{"formula": "HfTaAs", "sg": "Pnma, orthorhombic", "case": "compare: mixture", "xc": "PBEsol against the same mixture relaxed again", "energy in PBEsol above the mixture of its competing phases [meV per atom]": -68}